[r2SCAN+U] manganese orthogermanate (Mn2GeO4) in I-42d, no. 122: unit cell volume (28 atoms) = 368.8 Å³
[PET-MAD-S 1.6 (machine-learned potential)] Ga5AlSb6 in P3m1, no. 156: unit cell volume = 348.2 Å³, number of atoms in the cell = 12
[HSE06] SrCaAuSb in F-43m, no. 216: unit cell volume = 459.5 Å³, number of formula units Z = 4
[r2SCAN] NiZnGe in I4/mmm, no. 139: unit cell volume (Z = 4) = 175.9 Å³